{"formula": "Ba1 Cl5 La1", "sg": "C2/c", "xc": "r2SCAN+rVV10", "bulk modulus B0 [GPa]": 41}
{"formula": "C6 Nb5 Zr1", "sg": "C2/m", "xc": "r²SCAN", "bulk modulus B0 [GPa]": 298}